Computed values

PBEsol run on 3C-CSi in F-43m, no. 216 finished: average linear thermal expansion coefficient at 300 K = 2.344 ppm/K, thermodynamic Grüneisen parameter γ_th at 300 K = 0.712, molar heat capacity at constant pressure and 300 K = 27.30 J/(mol K), S_298.15 = 17.028 J/(mol K); vs lab value: linear thermal expansion coefficient = 4.3 10⁻⁶/K (β, ceramic), heat capacity = 26.6 J/(mol K) (3C, polycrystal, 298 K, CVD, commercial PureSiC grade), standard entropy = 16.61 J/(mol K) (cubic, beta, 298.15 K); CSi (phase not stated): Grüneisen parameter = 0.76 (300 K)
r2SCAN run on SrMnRuP2 in I-4m2 finished: energy above hull (E_hull) = 100 meV atom⁻¹, atomisation energy per atom = 4.54 eV per atom, N(E_F) = 0.45 per eV per atom, bare electronic specific heat coefficient γ = 5.35 mJ/(mol K²), mass per unit volume = 5.54 g/cm^3
r2SCAN run on Cu2NiSiS4 in Fmm2 finished: vibrational entropy S_vib at T = 50 K = 20.8 J/(mol K), vibrational entropy S_vib at T = 100 K = 66.4 J/(mol K), vibrational entropy S_vib at T = 200 K = 152.8 J/(mol K), vibrational entropy S_vib at T = 298 K = 218.4 J/(mol K), vibrational entropy S_vib at T = 600 K = 348.0 J/(mol K), vibrational entropy S_vib at T = 1000 K = 448.0 J/(mol K)
PBEsol+DMFT run on Ag2CuK2PdS4 in Cm, no. 8 finished: linear specific heat coefficient γ = 9.97 mJ/(mol K²)
r2SCAN run on AlAuY in Pnma, no. 62 finished: vibrational entropy S_vib at T = 50 K = 14.1 J/(mol K), vibrational entropy S_vib at T = 100 K = 41.4 J/(mol K), vibrational entropy S_vib at T = 200 K = 82.5 J/(mol K), vibrational entropy S_vib at T = 298 K = 109.8 J/(mol K), vibrational entropy S_vib at T = 600 K = 160.5 J/(mol K), vibrational entropy S_vib at T = 1000 K = 198.6 J/(mol K)
r2SCAN run on In11S16 in P-4m2, no. 115 finished: energy above hull (E_hull) = 18 meV atom⁻¹, atomisation energy per atom = 3.47 eV per atom, N(E_F) = 0.14 per eV per atom, bare electronic specific heat coefficient γ = 8.9 mJ/(mol K²), mass per unit volume = 4.54 g/cm^3
first-order quasi-harmonic phonons in HSE06 (with r2SCAN's k-mesh correction) run on cubic Laves phase LaAl2 in Fd-3m finished: coefficient of linear thermal expansion α_L at 300 K, averaged over directions (HSE06 hybrid functional) = 11.59 ppm/K, average linear CTE (300–1000 K, HSE06) = 12.3 ppm/K, HSE06 Grüneisen parameter γ at 300 K = 1.37, HSE06-calculated thermal pressure slope α_V·K_T at 300 K = 2.39 MPa/K, B_Reuss at 300 K from HSE06 = 67.2 GPa, isobaric molar heat capacity at 300 K using the HSE06 hybrid functional = 72.0 J/(mol K); vs lab value: bulk modulus = 69 GPa, heat capacity = 73.71 J/(mol K) (298 K)
r2SCAN run on Al5IrLa in P4/mmm, no. 123 finished: energy above hull (E_hull) = 73 meV atom⁻¹, atomisation energy per atom = 4.77 eV per atom, N(E_F) = 0.24 per eV per atom, bare electronic specific heat coefficient γ = 3.92 mJ/(mol K²), mass per unit volume = 5.71 g/cm^3, ΔH_f (incl. SOC) = -0.617 eV per atom
r2SCAN run on ScZn8 in I4/mmm, no. 139 finished: energy above hull (E_hull) = 89 meV atom⁻¹, atomisation energy per atom = 1.89 eV per atom, N(E_F) = 0.31 per eV per atom, bare electronic specific heat coefficient γ = 6.66 mJ/(mol K²), mass per unit volume = 6.96 g/cm^3
r2SCAN+rVV10 run on a-Zn–Sn–In–Ga–O (12.4 at.% Zn, 12 at.% Sn, 11.6 at.% In, 4 at.% Ga and 59.9 at.% O) (remark: a learned potential made the glass) finished: vibrational entropy at 300 K = 2.57 k_B per atom, vibrational zero-point energy = 63.3 meV atom⁻¹
r2SCAN run on Ag5NpO5 in C2/m, no. 12 finished: energy above hull (E_hull) = 78 meV atom⁻¹, atomisation energy per atom = 4.10 eV per atom, N(E_F) = 0.012 per eV per atom, bare electronic specific heat coefficient γ = 0.3 mJ/(mol K²), mass per unit volume = 8.97 g/cm^3, ΔH_f (incl. SOC) = -1.143 eV per atom
r2SCAN+U run on SrAgNiF6 in P21/c finished: constant-volume heat capacity at 50 K = 46.8 J/(mol K), constant-volume heat capacity at 100 K = 107.1 J/(mol K), constant-volume heat capacity at 200 K = 173.7 J/(mol K), constant-volume heat capacity at 298 K = 198.0 J/(mol K), constant-volume heat capacity at 600 K = 217.8 J/(mol K), constant-volume heat capacity at 1000 K = 222.3 J/(mol K)